First-principles data

## Fe2 Mo1 [P63/mmc], (10-10)-oriented surface, 8.0 Å film
PBEsol+DMFT results
γ: 27.864 mJ/(mol K²)

## La1 Si4 Ti2 [I4/mmm]
PBEsol+DMFT results
γ: 8.211 mJ/(mol K²)

## C2 Ca1 Fe1 Mn1 [Fdd2]
PBEsol+DMFT results
γ: 10.775 mJ/(mol K²)

## FeSi-type MnSi, +2.25% biaxial strain in the (001) plane
PBEsol+DMFT results
γ: 14.666 mJ/(mol K²)
expt.: unstrained MnSi (P213): Sommerfeld coefficient 36 mJ/(mol K²) (from C/T extrapolated to 0 K)

## ordered Mo0.75W0.25 [Fm-3m]
PBEsol+DMFT results
γ: 1.672 mJ/(mol K²)

## Ga1 Ni5 P1 [P4/mmm], +1% biaxial strain in the (100) plane
PBEsol+DMFT results
γ: 3.444 mJ/(mol K²)

## Fe1 Ir7 [Fm-3m], at 20 GPa
PBEsol+DMFT results
remark: not the ground state
γ: 22.552 mJ/(mol K²)

## Ir2CoZn [I-4m2], (100) surface, 5.5 Å film
PBEsol+DMFT results
γ: 38.112 mJ/(mol K²)